Computed values

monoclinic Ag2Zr(BO3)2 [C2/m, no. 12] by DFT-r2SCAN -> E_f -2.20 eV atom⁻¹
AlSiTe3 [P-31m], temperature: 300 by HSE06+D3 -> κ_ph at 300 K along the most thermally conductive direction, from the BTE at the HSE06 level 7.34 W m-1 K-1, isotopically pure mean κ_L at 300 K (HSE06, BTE) 5.72 W m-1 K-1, four-phonon scattering fraction for heat-carrying phonons at 300 K (BTE, HSE06) 8.3 %, mean free path above which phonons carry half of the heat at 300 K (Boltzmann transport, HSE06) 43.6 nm, a-axis lattice thermal conductivity at 300 K (BTE, HSE06) 7.34 W m-1 K-1, lattice thermal conductivity along the b axis at 300 K from the Boltzmann transport equation with HSE06 7.34 W m-1 K-1
orthorhombic Rh2SiAs [Pmn2_1, no. 31] by DFT-r2SCAN -> unscreened Drude ħω_p 3.62 eV, smallest principal Drude plasma energy ħω_p 2.42 eV, first (lowest) plasmon energy 20.33 eV, absorptance averaged over the solar spectrum in the opaque limit 53 %, VLT (10 nm film) 22 %, hyperbolic window width 0.17 eV
monoclinic C4H10Cl2N10Zn [C2/c, no. 15], at 4 GPa by r2SCAN+rVV10 (remark: doubtful) -> harmonic mean of the directional hole effective masses 4.836 m_e
orthorhombic CoNiB [Fmmm, no. 69] by DFT-r2SCAN -> N(E_F) 0.54 per eV per atom
tetragonal Fe3Co [P4/nmm, no. 129] by DFT-r2SCAN -> logarithmic derivative of the magnetic moment with respect to volume 0.51, bulk modulus 187 GPa
Y2CF2 [P-3m1] by DFT-r2SCAN -> ε(0) 25.2
rhombohedral Al2SbSe [R3m, no. 160] by r2SCAN+D4 -> energy barrier for interlayer sliding 1.46 meV/Å², interlayer slip barrier (harder-to-shear interface if there are two) 1.46 meV/Å²
monoclinic SrTcO4F [C2/m, no. 12] by DFT-r2SCAN -> average electron effective mass 3.70 m_e
cubic Cd3ZnSe4 [P-43m, no. 215], zinc on the cadmium site, growth conditions giving the lowest defect formation energy by r2SCAN+rVV10 with HSE06 band edges -> formation energy ΔE_f with the Fermi level at the center of the bandgap 0.04 eV
tetragonal BaAu4In4 [P4_2/nmc, no. 137] by DFT-r2SCAN -> N(E_F) 0.43 per eV per atom
monoclinic RbTaOI4 [C2, no. 5] by r2SCAN+rVV10 -> valence band DOS mass 2.8 m_e, valence-band effective DOS at 300 K 1.2e+20 cm⁻³, energy offset between the first and second valence bands 0.13 eV
Ba2LaSbO6 [Fm-3m] by DFT-r2SCAN -> highest zero-field quadrupole resonance frequency of the O nuclei 0.998 MHz
WNbMoAl [P4mm] by LAK -> electronic density of states near the Fermi level (within about 0.2 eV) 0.650 states/eV per atom
Im-3m Mo(110) on I-42d ZnSnSb2(110) by r2SCAN+rVV10 -> closest atomic contact across the interface 2.65 Å, interface dipole 0.27 eV
Pd2Pt3Zn3 [Immm] by DFT-r2SCAN -> imaginary dielectric function ε_2 (interband only) at 3 eV 9.9, imaginary dielectric function ε_2 (interband only) at 5 eV 6.1